Formula	Space group	System	Theory	Remark	Result
NaCa2Si3O8(OH)	P-1	Si vacancy, site 2i at 0.15 0.55 0.78	r2SCAN with HSE06 band edges	-	double acceptor level (−/2−) above E_v 3.05 eV; double acceptor level (−/2−) below E_c 3.71 eV; transition level (2−/4−) above E_v 4.13 eV; transition level (2−/4−) below E_c 2.63 eV
Sr2GaTaO6	I4/m	lithium incorporated on the strontium sublattice (Li_Sr)	DD-RSH-CAM	further charges may be stable	transition level (+/−) above E_v 1.57 eV; transition level (+/−) below E_c 5.41 eV
ZnAs2O4	P21/c	O vacancy, site 4e at 0.5 0.24 0.69	HSE06 hybrid DFT	-	transition level (2+/0) above E_v 2.07 eV; transition level (2+/0) below E_c 2.77 eV; transition level (0/2−) above E_v 3.76 eV; transition level (0/2−) below E_c 1.08 eV
In3GaO6	Ia-3	oxygen self-interstitial (O_i)	r2SCAN with HSE06 band edges	-	donor level (+/0) above E_v 0.92 eV; donor level (+/0) below E_c 1.82 eV; transition level (0/2−) above E_v 1.99 eV; transition level (0/2−) below E_c 0.76 eV